We ran r²SCAN+rVV10 with HSE06 band edges on a film of YOF(0001) on GdNbO₄(221̄) (remark: 4f levels left out) and found that its VBM of YOF relative to GdNbO₄ is 0.05 eV and its CBM of YOF relative to GdNbO₄ is 1.52 eV. We ran hybrid DFT (HSE06) on palladium-site platinum (Pt_Pd) in Al₂Pd [Fm3̄m, #225] (dopant: Pt, 25%) (remark: doubtful) and found that its electronic density of states near the Fermi level (within about 0.4 eV) is 0.281 states/eV per atom. When Br₃MoO [P2₁/c, #14] is calculated with r²SCAN+U+rVV10 shifted to the HSE06 gap, the index of refraction at 589 nm approximately perpendicular to the bc-plane is 2.69, the 589 nm refractive index for polarization 4° off the c-axis is 3.14 and the n (E ∥ b, λ = 589 nm) is 3.21. We ran DFT (r2SCAN) on AsRh₂SbTi₂ [Pm, #6] and found that its me* (DOS) is 1.1 m_e, its Nc at 300 K is 2.8e+19 cm^-3, its energy offset of the second conduction band from the first is 0.02 eV, its hole effective mass is 0.89 m_e, its valence-band density-of-states effective mass is 2.4 m_e and its valence-band effective DOS at 300 K is 9.2e+19 cm^-3. We ran hybrid DFT (HSE06) on K₂S₂TeTi [Cmcm, #63] and found that its calculated minimum direct energy gap is 1.41 eV, its calculated band gap with SOC is 1.38 eV and its calculated minimum direct band gap with spin-orbit coupling is 1.38 eV. We ran DFT (r2SCAN) on S₄Sc₃ [Cmmm, #65] and found that its volume per atom is 19.9 Å3/atom. We ran DFT (r2SCAN) on a neutral missing tellurium atom (v_Te) in Te₄Zr₅ [I4/m, #87] (Te-rich regime) and found that its ΔEf without atomic relaxation is 4.21 eV and its change in net magnetisation is 0.0 μ_B. We ran r²SCAN+rVV10 on non-crystalline 74.2TiO₂·25.8La₂O₃ (remark: a learned potential made the glass) and found that its dens. is 5.022 g/cm3, its Young's modulus E is 96.817 GPa, its cation coordination number (mean) is 6.299, its average distance between bonded atoms is 2.210 Å and its ΔE_form is -3.563 eV per atom. We ran r²SCAN with HSE06 band edges on silicon-site molybdenum (Mo_Si) in 4H-CSi (at (0, 0, 0) on Wyckoff site 2a, growth optimized to form this defect) and found that its defect formation energy of the +2 charge state for EF at the valence band edge is 1.38 eV, its defect formation energy of the +1 charge state for EF at the valence band edge is 2.19 eV, its defect formation energy of the 0 charge state for EF at the valence band edge is 3.56 eV, its defect formation energy of the -1 charge state for EF at the valence band edge is 6.84 eV and its defect formation energy of the -2 charge state for EF at the valence band edge is 10.57 eV. When InMnS₃Y [Cmcm, #63] is calculated with DFT (r2SCAN), the mean Mn spin moment together with the spin it induces in its surroundings is 4.88 μ_B. When RhSb₃Zn₃ [Pm, #6] (without spin polarization) is calculated with r²SCAN+rVV10, the crystallographic density Dx is 7.54 g/cm3, the cohesive energy (E_coh) is 2.90 eV per atom and the DOS at the Fermi level is 0.328 per eV per atom. We ran DFT (r2SCAN) on Y2Ni7Sn3 [Cmce] and found that its calculated Eg is 0.00 eV. When HfIn₄Pd₅ [P4/mmm, #123] is calculated with DFT (r2SCAN) (remark: metallic, and in good metals electrons carry most of the heat), the ratio of bulk modulus to shear modulus is 3.45, the longitudinal speed of sound is 4.08 km s⁻¹, the S-wave velocity VS is 1.87 km s⁻¹, the average sound speed v_avg is 2.11 km s⁻¹, the characteristic Debye temperature Θ is 240 K and the minimum phonon thermal conductivity is 0.64 W m-1 K-1. We ran DFT (r2SCAN) on the ordered Ga₀.₂₅Al₀.₇₅N (101̄) surface [Cm, #8] (Al₂N₂ termination above GaAlN₂, from the bulk band edges) and found that its CBM depth below vacuum is 1.99 eV. We ran DFT (r2SCAN) on CoSn₃ [P2₁/m, #11] and found that its Co-projected spin moment magnitude from a calculation with spin-orbit coupling is 1.02 μ_B and its total spin magnetic moment with spin-orbit coupling is 0.97 μB per formula unit. We ran r²SCAN+rVV10 on Co₂TaTe₂ [Pnma, #62] and found that its 3d orbital population per Co atom (occupied states) is 7.8, its DOS-weighted average of E − EF over occupied Co 3d states is -2.30 eV, its 5d orbital population per Ta atom (occupied states) is 4.1, its DOS-weighted average of E − EF over occupied Ta 5d states is -3.06 eV, its 5s orbital population per Te atom (occupied states) is 1.9 and its DOS-weighted average of E − EF over occupied Te 5s states is -11.83 eV. We ran r²SCAN+rVV10 with HSE06 band edges on 1L-WTeSe/1L-HfS₂ and found that its CBM of WTeSe relative to HfS₂ is 0.907 eV. When the MoTi₄ (100) surface [I4/m, #87] (thickness t = 3.6 Å) is calculated with MS1, the electronic density of states near the Fermi level (within about 0.2 eV) is 1.958 states/eV per atom. When Al₅As₄InP₂ [P3m1, #156] (at 1.5 GPa) is calculated with PET-OMAD-S (machine-learned potential), the volume per atom is 22.4 Å3/atom. When OTa [Pm3̄m, #221] is calculated with DFT (r2SCAN), the Tc assuming an effective Coulomb repulsion μ* of 0.10 is 2.5 K and the Tc assuming an effective Coulomb repulsion μ* of 0.16 is 0.77 K. When Ba₃NiSr [Pm3̄m, #221] is calculated with DFT (r2SCAN) (remark: metallic, and in good metals electrons carry most of the heat), the ratio of bulk modulus to shear modulus is 1.62, the longitudinal speed of sound is 2.67 km s⁻¹, the S-wave velocity VS is 1.55 km s⁻¹, the average sound speed v_avg is 1.72 km s⁻¹, the characteristic Debye temperature Θ is 139 K and the minimum phonon thermal conductivity is 0.24 W m-1 K-1. When K2YbI4 [I4/mmm] is calculated with r²SCAN+rVV10, the electron effective mass m* is 0.48 m_e. When a random alloy of Ag1.467Cu0.533ZnSnS4 [I-42m] is calculated with DFT (r2SCAN), the volume per atom is 22.0 Å3/atom. We ran DFT (r2SCAN) on the CrS₃Y (121) surface [Pnma, #62] (S (out of 3 S) termination above 2 S (out of 3 S) and S, from the bulk band edges) and found that its CBM depth below vacuum is 5.34 eV. We ran DFT (r2SCAN) on ordered Ba₀.₃₇₅Sr₀.₂₅Ca₀.₃₇₅ [Immm, #71] and found that its free-carrier plasma frequency is 1.50 eV, its r.m.s. Fermi speed is 3.01 ×10⁵ m/s, its ρ·λ is 71.5 ×10⁻¹⁶ Ω m², its min. plasma freq. is 1.29 eV, its largest intraband plasma frequency is 1.76 eV and its product of bulk resistivity and mean free path (ρ0λ) along the optimal axis is 55.2 ×10⁻¹⁶ Ω m². When AlCl₈Nb [P4₁, #76] is calculated with r²SCAN+rVV10, the shear modulus μ is 4 GPa and the elastic modulus is 11 GPa. When an isolated Ni solute atom in θ-Al₂Cu is calculated with DFT (r2SCAN) (remark: it replaces Cu), the ΔH_sol at saturation is 0.56 eV and the ΔV on adding the solute is -2.6 Å³ per solute atom. We ran DFT (r2SCAN) on AuInTb [P6̄2m, #189] (remark: 4f levels left out) and found that its calculated Eg is 0.00 eV. We ran r²SCAN+rVV10 on Bi₂CoTm₆ [P6̄2m, #189] and found that its shortest Tm–Co bond length is 2.79 Å and its shortest Tm–Bi bond length is 3.20 Å. When the (0001) surface of Nb5Si3 [P63/mcm] is calculated with DFT (r2SCAN), the surface energy σ is 2.03 J/m^2. We ran DFT (r2SCAN) on As₂BiHf₄Sb [P6̄m2, #187] and found that its unscreened Drude plasma frequency ħω_p is 2.42 eV, its smallest eigenvalue of the unscreened plasma frequency tensor is 2.01 eV, its lowest plasmon energy is 18.62 eV, its solar absorptance αs (opaque) is 48 %, its T_vis of a 10 nm film is 28 % and its width of the hyperbolic region is 0.00 eV. When CaMgSi [P4/nmm] is calculated with DFT (r2SCAN), the electron eff. mass (ab plane) is 0.24 m_e and the me* along c is 0.98 m_e.